{"compound": "orthorhombic Sr4GaON3", "space_group": "Pbca", "measured": "density = 4.764 g/cm³ (orthorhombic, single crystal, 150 K, calculated from X-ray cell)", "method": "r²SCAN", "E above hull [meV/atom]": 65, "atomisation energy per atom [eV atom⁻¹]": 4.25, "theoretical density [g/cc]": 4.98}
{"compound": "trigonal KBiMnCl6", "space_group": "P-31c", "method": "r²SCAN+U+rVV10", "E above hull [meV/atom]": 17, "theoretical density [g/cc]": 3.24, "E_form (SOC) [eV atom⁻¹]": -1.517}
{"compound": "K2CeYO4", "space_group": "P2/m", "method": "r²SCAN+U", "E above hull [meV/atom]": 12, "theoretical density [g/cc]": 4.53}
{"compound": "trigonal Cs3Li2SnI9", "space_group": "P-3m1", "method": "r²SCAN+rVV10", "E above hull [meV/atom]": 41, "atomisation energy per atom [eV atom⁻¹]": 2.69, "theoretical density [g/cc]": 4.51, "E_form (SOC) [eV atom⁻¹]": -1.204}
{"compound": "orthorhombic RbKCdPb", "space_group": "Ama2", "method": "r²SCAN", "E above hull [meV/atom]": 3, "atomisation energy per atom [eV atom⁻¹]": 1.64, "theoretical density [g/cc]": 4.50, "E_form (SOC) [eV atom⁻¹]": -0.281}
{"compound": "C6H9O9P3", "space_group": "P-1", "method": "r²SCAN+rVV10", "E above hull [meV/atom]": 86, "atomisation energy per atom [eV atom⁻¹]": 4.89, "theoretical density [g/cc]": 1.97}
{"compound": "orthorhombic CsKS3", "space_group": "Cmc2_1", "method": "r²SCAN+rVV10", "E above hull [meV/atom]": 0.0, "atomisation energy per atom [eV atom⁻¹]": 3.18, "theoretical density [g/cc]": 2.99}
{"compound": "triclinic C10H8BrN3O2", "space_group": "P-1", "method": "r²SCAN+rVV10", "E above hull [meV/atom]": 411, "atomisation energy per atom [eV atom⁻¹]": 4.91, "theoretical density [g/cc]": 1.90}
{"compound": "trigonal RbInSnCl6", "space_group": "P312", "method": "r²SCAN+rVV10", "E above hull [meV/atom]": 50, "atomisation energy per atom [eV atom⁻¹]": 3.20, "theoretical density [g/cc]": 3.02, "E_form (SOC) [eV atom⁻¹]": -1.548}
{"compound": "monoclinic Na3ThF7", "space_group": "Cm", "method": "r²SCAN", "E above hull [meV/atom]": 59, "atomisation energy per atom [eV atom⁻¹]": 5.01, "theoretical density [g/cc]": 4.20, "E_form (SOC) [eV atom⁻¹]": -3.617}
{"compound": "triclinic NaFeP2O8", "space_group": "P-1", "method": "r²SCAN+U", "E above hull [meV/atom]": 106, "theoretical density [g/cc]": 3.09}
{"compound": "Ni(VO)2(PO4)2", "space_group": "P21/c", "method": "r²SCAN+U", "E above hull [meV/atom]": 0.0, "theoretical density [g/cc]": 3.77}